First-principles data

Calculations on MnFeSn2 [Fm-3m] with WC yield a cell volume V of 257.7 Å³ and a number of formula units Z of 4.

With PET-OMat-S (machine-learned potential), we obtain for Cs2BaCd2Se4 [C2/m] a cell volume V (Z = 2) of 666.9 Å³.

Calculations on elemental sulfur [Pmma] with MACE-MPA-0 (machine-learned potential) (remark: doubtful: it relaxed to a cell whose proportions differ from the given one's by over 8%) yield a cell volume V of 91.41 Å³ and a number of atoms in the cell of 4.

With r2SCAN+U, we obtain for FeAsO4 [Imma] a cell volume V of 960.5 Å³ and a number of atoms in the cell of 72.